cubic Fe$_7$Ge [No. 225] by DFT-r2SCAN => magnetic moment 18.88 μB per formula unit
orthorhombic InNi$_5$ [No. 65] by DFT (LDA) => magnetic moment 0.66 μB per formula unit
monoclinic RuHfSr$_2$O$_6$ [No. 12] by HSEsol (remark: another spin order may be lower) => magnetic moment 2.0 μB per formula unit
Y6Co2Bi [Immm] by DFT-r2SCAN => magnetic moment 0.00 μB per formula unit
monoclinic Mo$_2$MnNaO$_8$ [No. 15] by DFT-r2SCAN (remark: another spin order may be lower) => magnetic moment 4.00 μB per formula unit
orthorhombic La$_3$Ge$_7$ [No. 65] by DFT-r2SCAN => magnetic moment 0.00 μB per formula unit
monoclinic PdCoTi [No. 12] by DFT-r2SCAN => magnetic moment 0.00 μB per formula unit
zinc oxide by DFT-r2SCAN => magnetic moment 0.00 μB per formula unit
NbCd8Zn7Si16P32 [I-4] by DFT-r2SCAN (remark: the magnetic order is undecided) => magnetic moment 1.00 μB per formula unit
C40 tantalum disilicide [No. 180] by DFT-PBE => magnetic moment 0.00 μB per formula unit
orthorhombic CrMoC [No. 33] by DFT-r2SCAN => magnetic moment 0.00 μB per formula unit
BaLaGe [P4/nmm] by DFT-r2SCAN => magnetic moment 0.00 μB per formula unit